Simulation summary

At the r2SCAN + spin-orbit coupling level, p-type conduction in CoTaTe₂ in No. 156 (remark: The undoped crystal's own electrons and holes change the coefficient by 10 μV/K or more up to 10¹⁹ per cm³ at 600 K and up to 10²⁰ at 900 K, and the second set's often at heavier doping and lower temperature too. Those values hang on the gap, and on giving electrons and holes the same relaxation time. r2SCAN usually makes a gap too narrow. HSE06 gives these bands a gap of 0.70 eV) shows a Seebeck coefficient S at T = 600 K and doping concentration 1e+18 cm⁻³ of 51 μV K⁻¹, a Seebeck coefficient S at T = 600 K and doping concentration 1e+19 cm⁻³ of 301 μV K⁻¹, a Seebeck coefficient S at T = 600 K and doping concentration 1e+20 cm⁻³ of 249 μV K⁻¹ and a Seebeck coefficient S at T = 600 K and doping concentration 1e+21 cm⁻³ of 86 μV K⁻¹. At the HSE06 + spin-orbit coupling level, p-type conduction in B1 calcium monosulfide shows a Seebeck coefficient S at T = 600 K and doping concentration 1e+18 cm⁻³ of 633 μV K⁻¹, a Seebeck coefficient S at T = 600 K and doping concentration 1e+19 cm⁻³ of 436 μV K⁻¹, a Seebeck coefficient S at T = 600 K and doping concentration 1e+20 cm⁻³ of 248 μV K⁻¹ and a Seebeck coefficient S at T = 600 K and doping concentration 1e+21 cm⁻³ of 101 μV K⁻¹. According to r2SCAN + spin-orbit coupling, holes in ZnIn2Te2S2 in P1 has a Seebeck coefficient S at T = 600 K and doping concentration 1e+18 cm⁻³ of 568 μV K⁻¹, a Seebeck coefficient S at T = 600 K and doping concentration 1e+19 cm⁻³ of 372 μV K⁻¹, a Seebeck coefficient S at T = 600 K and doping concentration 1e+20 cm⁻³ of 192 μV K⁻¹ and a Seebeck coefficient S at T = 600 K and doping concentration 1e+21 cm⁻³ of 75 μV K⁻¹. At the r2SCAN + spin-orbit coupling level, conduction electrons in sulvanite-type copper tantalum telluride (remark: The undoped crystal's own electrons and holes change the coefficient by 10 μV/K or more up to 10¹⁸ per cm³ at 900 K, and the second set's often at heavier doping and lower temperature too. Those values hang on the gap, and on giving electrons and holes the same relaxation time. r2SCAN usually makes a gap too narrow. HSE06 gives these bands a gap of 1.58 eV) shows a Seebeck coefficient S at T = 600 K and doping concentration 1e+18 cm⁻³ of -693 μV K⁻¹, a Seebeck coefficient S at T = 600 K and doping concentration 1e+19 cm⁻³ of -495 μV K⁻¹, a Seebeck coefficient S at T = 600 K and doping concentration 1e+20 cm⁻³ of -298 μV K⁻¹ and a Seebeck coefficient S at T = 600 K and doping concentration 1e+21 cm⁻³ of -112 μV K⁻¹. At the HSE06 + spin-orbit coupling level, holes in KZn(BH4)Cl2 in P21/m shows a Seebeck coefficient S at T = 600 K and doping concentration 1e+18 cm⁻³ of 751 μV K⁻¹, a Seebeck coefficient S at T = 600 K and doping concentration 1e+19 cm⁻³ of 553 μV K⁻¹, a Seebeck coefficient S at T = 600 K and doping concentration 1e+20 cm⁻³ of 354 μV K⁻¹ and a Seebeck coefficient S at T = 600 K and doping concentration 1e+21 cm⁻³ of 148 μV K⁻¹. At the HSE06 + spin-orbit coupling level, conduction electrons in Na₂S₂O₈ (sodium persulphate) in No. 2 (remark: The electrons are so heavy that they may hop rather than move in bands, which the calculation assumes) shows a Seebeck coefficient S at T = 600 K and doping concentration 1e+18 cm⁻³ of -792 μV K⁻¹, a Seebeck coefficient S at T = 600 K and doping concentration 1e+19 cm⁻³ of -593 μV K⁻¹, a Seebeck coefficient S at T = 600 K and doping concentration 1e+20 cm⁻³ of -394 μV K⁻¹ and a Seebeck coefficient S at T = 600 K and doping concentration 1e+21 cm⁻³ of -192 μV K⁻¹. According to r2SCAN + spin-orbit coupling, conduction electrons in LiHgPO₄ in No. 113 has a Seebeck coefficient S at T = 600 K and doping concentration 1e+18 cm⁻³ of -480 μV K⁻¹, a Seebeck coefficient S at T = 600 K and doping concentration 1e+19 cm⁻³ of -286 μV K⁻¹ and a Seebeck coefficient S at T = 600 K and doping concentration 1e+20 cm⁻³ of -116 μV K⁻¹. According to HSE06 + spin-orbit coupling, p-type conduction in Zn₂Pt₃O₈ in No. 12 has a Seebeck coefficient S at T = 600 K and doping concentration 1e+18 cm⁻³ of 727 μV K⁻¹, a Seebeck coefficient S at T = 600 K and doping concentration 1e+19 cm⁻³ of 529 μV K⁻¹, a Seebeck coefficient S at T = 600 K and doping concentration 1e+20 cm⁻³ of 334 μV K⁻¹ and a Seebeck coefficient S at T = 600 K and doping concentration 1e+21 cm⁻³ of 160 μV K⁻¹. At the r2SCAN + spin-orbit coupling level, p-type conduction in K₂NaInP₂ in No. 72 shows a Seebeck coefficient S at T = 600 K and doping concentration 1e+18 cm⁻³ of 695 μV K⁻¹, a Seebeck coefficient S at T = 600 K and doping concentration 1e+19 cm⁻³ of 497 μV K⁻¹, a Seebeck coefficient S at T = 600 K and doping concentration 1e+20 cm⁻³ of 302 μV K⁻¹ and a Seebeck coefficient S at T = 600 K and doping concentration 1e+21 cm⁻³ of 137 μV K⁻¹. At the HSE06 + spin-orbit coupling level, holes in HgZnO2 in R-3m shows a Seebeck coefficient S at T = 600 K and doping concentration 1e+18 cm⁻³ of 807 μV K⁻¹, a Seebeck coefficient S at T = 600 K and doping concentration 1e+19 cm⁻³ of 609 μV K⁻¹, a Seebeck coefficient S at T = 600 K and doping concentration 1e+20 cm⁻³ of 411 μV K⁻¹ and a Seebeck coefficient S at T = 600 K and doping concentration 1e+21 cm⁻³ of 217 μV K⁻¹. At the r2SCAN + spin-orbit coupling level, holes in Pt3In2 in P63/mmc (remark: The undoped crystal's own electrons and holes change the coefficient by 10 μV/K or more up to 10²¹ per cm³ at 300 K, up to 10²¹ at 600 K and up to 10²¹ at 900 K, and the second set's often at heavier doping and lower temperature too. Those values, of which some even have their sign reversed, hang on the overlap, and on giving electrons and holes the same relaxation time) shows a Seebeck coefficient S at T = 600 K and doping concentration 1e+18 cm⁻³ of 0 μV K⁻¹, a Seebeck coefficient S at T = 600 K and doping concentration 1e+19 cm⁻³ of 0 μV K⁻¹, a Seebeck coefficient S at T = 600 K and doping concentration 1e+20 cm⁻³ of 3 μV K⁻¹ and a Seebeck coefficient S at T = 600 K and doping concentration 1e+21 cm⁻³ of 18 μV K⁻¹. At the r2SCAN + spin-orbit coupling level, conduction electrons in Cs₃Ta(O₂)₄ (cesium tetraperoxotantalate(V)) in No. 121 shows a Seebeck coefficient S at T = 600 K and doping concentration 1e+18 cm⁻³ of -688 μV K⁻¹, a Seebeck coefficient S at T = 600 K and doping concentration 1e+19 cm⁻³ of -490 μV K⁻¹, a Seebeck coefficient S at T = 600 K and doping concentration 1e+20 cm⁻³ of -294 μV K⁻¹ and a Seebeck coefficient S at T = 600 K and doping concentration 1e+21 cm⁻³ of -120 μV K⁻¹. At the HSE06 + spin-orbit coupling level, p-type conduction in MoS₂ (moly disulfide) in No. 194 shows a Seebeck coefficient S at T = 600 K and doping concentration 1e+18 cm⁻³ of 566 μV K⁻¹, a Seebeck coefficient S at T = 600 K and doping concentration 1e+19 cm⁻³ of 369 μV K⁻¹, a Seebeck coefficient S at T = 600 K and doping concentration 1e+20 cm⁻³ of 181 μV K⁻¹ and a Seebeck coefficient S at T = 600 K and doping concentration 1e+21 cm⁻³ of 87 μV K⁻¹. At the r2SCAN + spin-orbit coupling level, conduction electrons in antarcticite (CaCl₂·6H₂O) shows a Seebeck coefficient S at T = 600 K and doping concentration 1e+18 cm⁻³ of -485 μV K⁻¹, a Seebeck coefficient S at T = 600 K and doping concentration 1e+19 cm⁻³ of -290 μV K⁻¹ and a Seebeck coefficient S at T = 600 K and doping concentration 1e+20 cm⁻³ of -118 μV K⁻¹. At the r2SCAN + spin-orbit coupling level, p-type conduction in GeNb₂O₆ in No. 15 shows a Seebeck coefficient S at T = 600 K and doping concentration 1e+18 cm⁻³ of 704 μV K⁻¹, a Seebeck coefficient S at T = 600 K and doping concentration 1e+19 cm⁻³ of 506 μV K⁻¹, a Seebeck coefficient S at T = 600 K and doping concentration 1e+20 cm⁻³ of 308 μV K⁻¹ and a Seebeck coefficient S at T = 600 K and doping concentration 1e+21 cm⁻³ of 119 μV K⁻¹. At the HSE06 + spin-orbit coupling level, p-type conduction in GeAsS in No. 52 shows a Seebeck coefficient S at T = 600 K and doping concentration 1e+18 cm⁻³ of 717 μV K⁻¹, a Seebeck coefficient S at T = 600 K and doping concentration 1e+19 cm⁻³ of 520 μV K⁻¹, a Seebeck coefficient S at T = 600 K and doping concentration 1e+20 cm⁻³ of 326 μV K⁻¹ and a Seebeck coefficient S at T = 600 K and doping concentration 1e+21 cm⁻³ of 148 μV K⁻¹.